First-principles data

AuIn2S3Cl (R-3m)
functional: r²SCAN
average net Bader charge per Au atom: 0.24 e
average net Bader charge per In atom: 1.46 e
average net Bader charge per S atom: -0.83 e
average net Bader charge per Cl atom: -0.66 e

fcc Al(100)/anti-ThCr2Si2-type Gd2BiO2(001) interface, fit 3
functional: r2SCAN+rVV10
work of interfacial separation: 2.20 J/m2
shortest interatomic distance across the interface: 3.01 Å
contact potential difference Φ(Al) − Φ(Gd2BiO2): 0.307 eV

LiMgIrCl6 (P-31c)
functional: r²SCAN
principal component of the electric field gradient at the lithium site: -0.03 ×10²¹ V/m²
EFG asymmetry (Li): 0.00
magnitude of the Li quadrupole coupling constant: 0.029 MHz
highest NQR transition frequency for Li: 0.014 MHz
principal component of the electric field gradient at the magnesium site: 0.30 ×10²¹ V/m²
EFG asymmetry (Mg): 0.00

GaBAs2 (R3m), +1% biaxial strain in the (10-10) plane
functional: PBEsol
volume: 18.3 Å³ per atom

Cu2U3O8(CO3)2(OH)2·4H2O (P-1)
functional: HSE06
calculated E_gap: 3.88 eV

glassy B15Cr5Fe80
functional: r²SCAN
remark: a learned potential made the glass
volumetric mass density: 7.37 g cm⁻³

amorphous Sb14Se64Te13S9
functional: r2SCAN+rVV10
remark: a learned potential made the glass; this method failed its lab check; its conductivities tend to be low
kAF (T = 600 K): 0.141 W/(m K)

Cs3LaSc2S6 (Cm)
functional: r²SCAN
mean Sc–neighbor distance (6 nearest neighbors): 2.654 Å
mean La–neighbor distance (6 nearest neighbors): 2.884 Å